First-principles data

crystal & space group & method & remark & magnetic moment per formula unit [μB] \\
\hline
Cd₂MnMg & Fm-3m, cubic & DFT (r2SCAN) & - & 4.0 \\
GaAlMn₂LaSi & P4mm, tetragonal & DFT (LDA) & another spin order may be lower & 1.12 \\
BaCs₂AsI & P6₃/mmc, hexagonal & DFT (PBE) & - & 0.00 \\
SiHI₂F & P2₁/m, monoclinic & r2SCAN+D4 & - & 0.00 \\
Ir₃Fe & Pm-3m, cubic & DFT (r2SCAN) & not the ground state & 3.78 \\
La₂N₂S & C2/c, monoclinic & hybrid DFT (HSE06) & - & 0.00 \\
Fe9Ga2Ge3Te8 & P-6m2 & DFT (r2SCAN) & the magnetic order is undecided & 21.25 \\
In₁₅CdAg₁₅EuSe₁₆S₁₆ & P1, triclinic & r2SCAN+rVV10 & the magnetic order is undecided & 6.96 \\
PbMn2F6 & P-31m & WC & other calculations of this phase find no net moment & 10.00 \\
Al₅Pt₃Mg & Imm2, orthorhombic & DFT (r2SCAN) & - & 0.00 \\
Lu₂CaO₄ & Cmcm, orthorhombic & DFT (PBE) & - & 0.00 \\
HoPd2Sn & Fm-3m & DFT (r2SCAN) & 4f moments left out & 0.00 \\